Computed values

Crystal	Space group	Method	Remark	Lattice thermal conductivity along the a axis at 300 K from the Boltzmann transport equation with r2SCAN+U [W m⁻¹ K⁻¹]	Lattice thermal conductivity along the b axis at 300 K (BTE, r2SCAN+U) [W m⁻¹ K⁻¹]	κL along c at 300 K (r2SCAN+U, phonon BTE) [W m⁻¹ K⁻¹]	Phonon thermal conductivity κph in the direction where it is highest, from the Boltzmann equation with r2SCAN+U at 300 K [W m⁻¹ K⁻¹]	Average κL at 300 K without isotope scattering (r2SCAN+U, phonon BTE) [W m⁻¹ K⁻¹]
barium gadolinium copper oxide Ba2GdCu3O6	P4/mmm	r2SCAN+U	without scattering by spins	5.13	5.13	2.04	5.13	4.13